Calculated properties

formula	symmetry	system	theory	remark	semilocal ionisation potential IP = E_vac − E_V [eV]	semilocal electron affinity χ = E_vac − E_C [eV]
pyrochlore Y2Hf2O7	Fd-3m	(211) surface, against: InP	r2SCAN	-	5.08	1.33
monoclinic Li₂CdSnS₄(100) surface	C2/m, monoclinic	-	r2SCAN+rVV10	about 0.7 eV more on a face of like energy	5.91	3.99
BiVMoO7	P-1	(001) surface	r2SCAN+rVV10	-	8.83	6.90
V2W2O11	P-1	(10-1) surface	r2SCAN+rVV10	a learned potential puts a cut that couldn't be used 0.18 J/m² lower	8.23	6.81